Computed values

Compound; Space group; Method; Intrinsic carrier conc. (T = 300 K) [cm^-3]; Intrinsic carrier conc. (T = 600 K) [cm^-3]; Intrinsic carrier conc. (T = 900 K) [cm^-3]
CuScTe2; R3m; HSE06 + spin-orbit coupling; 7.1e+15; 1.1e+18; 7.8e+18